Computed values

At the r2SCAN+U level, ScCrO3 (Pnma) shows an energy offset ΔE to the next same-spin valence band of 0.00 eV.
At the r²SCAN level, monoclinic Na2Ni2NpS4 (sodium nickel neptunium sulfide) (C2/m, monoclinic) shows an energy offset ΔE to the next same-spin valence band of 0.02 eV.
At the r2SCAN+rVV10 level, trigonal Rb3Np2PuTe6 (rubidium neptunium plutonium telluride) (P-31m, trigonal) shows an energy offset ΔE to the next same-spin valence band of 0.07 eV.